DFT results

Compound  Symmetry  Functional  Calculated band gap [eV]  measured
inverse spinel nickel aluminate  Imma, orthorhombic  HSE06  5.08  NiAl2O4 (spinel, Fd-3m): optical gap = 3.34 eV (ceramic, 298 K, direct-transition plot, UV-Vis absorption)